Simulation summary

Rh5Fe3 in P4/mmm, No. 123 was studied in PET-OMat-S (machine-learned potential), where its unit cell volume equals 102.5 Å³, its number of atoms in the cell equals 8 and its volume per atom equals 12.81 Å³.
Within LDA, Tl2YLaS4 in P2/m, No. 10 is found to have a unit cell volume of 206.6 Å³, a number of formula units Z of 1 and a volume per atom of 25.83 Å³.
Within r2SCAN+rVV10, Ba4SbP in C2/c, No. 15 is found to have a unit cell volume of 994.8 Å³ and a number of formula units Z of 4.
Within r2SCAN+U, Ba3Co3O8 in P21/m is found to have a unit cell volume (28 atoms) of 393.1 Å³.
Within PET-MAD-S 1.6 (machine-learned potential), Ni4CuAgIn6 in P2/m is found to have a unit cell volume of 216.6 Å³, a number of atoms in the cell of 12 and a volume per atom of 18.05 Å³.
ZrLa3Sb5 in P63/mcm, No. 193 was studied in r2SCAN+rVV10, where its unit cell volume (Z = 2) equals 513.7 Å³.
Within optB88-vdW, Hf2Sn in P63/mmc is found to have a unit cell volume (6 atoms) of 128.6 Å³.
disodium ditungstate in P21, No. 4 was studied in r2SCAN, where its unit cell volume equals 544.7 Å³, its number of atoms in the cell equals 44 and its volume per atom equals 12.38 Å³.
ordered WS0.5Se1.5 in Pmn21, No. 31 was studied in MACE-MPA-0+D3(BJ) (machine-learned potential), where its unit cell volume (12 atoms) equals 241.4 Å³.
Al2AgTi in P3m1, No. 156 was studied in optB88-vdW, where its unit cell volume (Z = 1) equals 67.05 Å³ and its volume per atom equals 16.76 Å³.
Within r2SCAN, RhOCl in F-43m is found to have a unit cell volume of 825.1 Å³, a number of atoms in the cell of 48 and a volume per atom of 17.19 Å³.
CuPdV2S4 in P-3m1, No. 164 was studied in PBEsol, where its unit cell volume (Z = 1) equals 121.8 Å³.
Mo2Ni3Si in R-3m was studied in r2SCAN, where its unit cell volume (hexagonal axes, 18 atoms) equals 216.2 Å³.
CuRe2O8·4H2O in P-1, No. 2 was studied in r2SCAN+rVV10, where its unit cell volume equals 248.9 Å³ and its number of formula units Z equals 1.
Within PET-OMat-S (machine-learned potential), ScRhGeAl4 in P4/mmm, No. 123 is found to have a unit cell volume (7 atoms) of 120.1 Å³.
Within MACE-MPA-0 (machine-learned potential), Cu6Ag6RuCo3 in Pm, No. 6 is found to have a unit cell volume (16 atoms) of 230.1 Å³.